First-principles data

crystal & space group & functional & remark & result \\
\hline
BiSbSe4 & P-1, no. 2 & PET-MAD-S 1.6+D3(BJ) (machine-learned potential) & - & cell volume 343.7 Å³; number of formula units Z 2; volume per atom 28.64 Å³ \\
AgScS2 & R-3m, no. 166 & hybrid DFT (HSE06) & - & cell volume (hexagonal axes, Z = 3) 234.8 Å³ \\
SnGe2Te3 & P1, no. 1 & DFT-PBEsol & - & cell volume 165.8 Å³; number of atoms in the cell 6 \\
Al3Mo2Cu & P4/mmm, no. 123 & PET-OMAD-S (machine-learned potential) & - & cell volume 87.77 Å³; number of atoms in the cell 6 \\
B5N2PAs2 & Cm & HISS+SOC & - & cell volume (Z = 2) 194.7 Å³; volume per atom 9.736 Å³ \\
CsLaGe2O6 & P4/mmm & PET-OMAD-S (machine-learned potential) & - & cell volume 119.7 Å³; number of formula units Z 1; volume per atom 11.97 Å³ \\
WTa4Nb2 & Cm & DFT (r2SCAN) & - & cell volume 247.9 Å³; number of formula units Z 2 \\
PbRuO2S & P4/mmm, no. 123 & DFT-PBE & - & cell volume 77.49 Å³; number of formula units Z 1; volume per atom 15.50 Å³ \\
Mn5SiB2 & I4/mcm, no. 140 & DFT (r2SCAN) & - & cell volume 324.2 Å³; number of formula units Z 4 \\
SrCa3Sn2O8 & Pm, no. 6 & DFT (r2SCAN) & - & cell volume 188.6 Å³; number of atoms in the cell 14; volume per atom 13.47 Å³ \\
Zr2CoPd3Ge3 & Amm2, no. 38 & HSE12s & - & cell volume (18 atoms) 288.5 Å³; volume per atom 16.03 Å³ \\
GaBNP & Pmn21, no. 31 & MS2 & - & cell volume (Z = 2) 92.42 Å³ \\
K4Nb2S11 & Pca21, no. 29 & r2SCAN-L & - & cell volume 1776 Å³; number of atoms in the cell 68; volume per atom 26.12 Å³ \\
CaMg3F8 & Pm-3m & AM05 & - & cell volume (12 atoms) 131.3 Å³; volume per atom 10.94 Å³ \\
Ge3Si & P-4m2, no. 115 & vdW-DF-cx & - & cell volume 88.36 Å³; number of formula units Z 1; volume per atom 22.09 Å³ \\
TiAl3-type TaNi3 & - & SevenNet-l3i5 (machine-learned potential) & - & cell volume 98.81 Å³; number of atoms in the cell 8 \\
Sb7Te & R3m, no. 160 & vdW-DF-cx & - & cell volume (hexagonal axes, 72 atoms) 2221 Å³ \\
smithsonite (ZnCO3) & - & PBE+U & - & cell volume (hexagonal axes) 292.3 Å³; number of atoms in the cell 30 \\
ZrCu2As2 & P-3m1, no. 164 & DFT (r2SCAN) & - & cell volume (5 atoms) 85.60 Å³ \\
PaC & P63/mmc, no. 194 & DFT (r2SCAN) & - & cell volume (4 atoms) 64.44 Å³ \\
ordered Hf0.8Zr0.2Se2 & C2/m, no. 12 & r2SCAN+D3(BJ) & - & cell volume 754.9 Å³; number of atoms in the cell 30 \\
CsRb3 & P63/mmc, no. 194 & DFT (r2SCAN) & - & cell volume 819.0 Å³; number of formula units Z 2 \\
BaMg2Co & Cmcm, no. 63 & DFT-PBEsol & - & cell volume 389.7 Å³; number of atoms in the cell 16 \\
V4AuAlC2 & P-6m2 & optB86b-vdW & - & cell volume 97.13 Å³; number of atoms in the cell 8 \\
RbLaO2 & R-3m, no. 166 & DFT-PBEsol & - & cell volume (hexagonal axes) 231.5 Å³; number of formula units Z 3; volume per atom 19.29 Å³ \\
Ca3Pd6Sn2Pb & C2/m, no. 12 & DFT (r2SCAN) & - & cell volume (24 atoms) 512.3 Å³ \\
Ga7Ge2 & Fmm2, no. 42 & DFT (r2SCAN) & - & cell volume 5849 Å³; number of formula units Z 32; volume per atom 20.31 Å³ \\
Cu2As4S3Cl2 & P21/m, no. 11 & r2SCAN+rVV10 & - & cell volume (Z = 2) 487.1 Å³; volume per atom 22.14 Å³ \\
CuAu-I-type Ga2AsSb & - & DFT-PBEsol & doubtful & cell volume 102.4 Å³; number of formula units Z 1 \\
In3S4 & C2/m, no. 12 & DFT (r2SCAN) & - & cell volume (Z = 2) 318.8 Å³ \\
Hf2ZrNbN4 & R-3m, no. 166 & PET-OMat-S (machine-learned potential) & - & cell volume (hexagonal axes, Z = 3) 279.0 Å³ \\
Zn2SbTi3O8 & R-3m, no. 166 & DFT (r2SCAN) & - & cell volume (hexagonal axes, 42 atoms) 482.9 Å³ \\